Q: What does r2SCAN meta-GGA give for tetragonal InIrTaTc (P42/mmc)?
A: The cell volume V (8 atoms) is 130.5 Å³ and the volume per atom is 16.31 Å³.

Task: estimate the r²SCAN+rVV10 result for rhombohedral Co2Cu3 (R-3m).
Answer: unit cell volume (hexagonal axes) 165.4 Å³ and number of atoms in the cell 15

Q: What does GFN1-xTB (tight binding) give for tetragonal AlGa4P5 (I-4m2)?
A: The unit cell volume is 445.5 Å³, the number of formula units Z is 2 and the volume per atom is 22.27 Å³.

Task: estimate the rigid-ion Morse (force field) result for LiNbO3-type ZnTiO3 (R3c).
Answer: unit cell volume (hexagonal axes, Z = 6) 303.4 Å³

Task: estimate the r2SCAN meta-GGA result for tetragonal AgBa2O6W (I4/mmm).
Answer: unit cell volume 291.4 Å³ and number of formula units Z 2

Q: What does r²SCAN0 give for cubic Cu3Sb4Y3 (I-43d)?
A: The volume of the conventional unit cell is 872.0 Å³ and the number of formula units Z is 4.

Q: What does r2SCAN meta-GGA give for orthorhombic As2Ba2Cd (Pmmn)?
A: The conventional cell volume (Z = 2) is 328.9 Å³.

Q: What does DFT (PBEsol) give for hexagonal CVZr2 (P63/mmc)?
A: The conventional cell volume (8 atoms) is 127.5 Å³ and the volume per atom is 15.93 Å³.

Task: estimate the r2SCAN meta-GGA result for rhombohedral LuMg2O6Sb (R-3).
Answer: cell volume V (hexagonal axes) 364.8 Å³ and number of atoms in the cell 30

Task: estimate the DFT (PBEsol) result for rhombohedral N2SiZn (R-3m).
Answer: unit cell volume (hexagonal axes, Z = 3) 102.7 Å³

Q: What does r2SCAN meta-GGA give for rhombohedral CaP2Se6Sn (R3)?
A: The cell volume V (hexagonal axes) is 855.3 Å³, the number of atoms in the cell is 30 and the volume per atom is 28.51 Å³.

Q: What does optB88-vdW give for cubic AlP?
A: The cell volume V is 169.8 Å³ and the number of formula units Z is 4.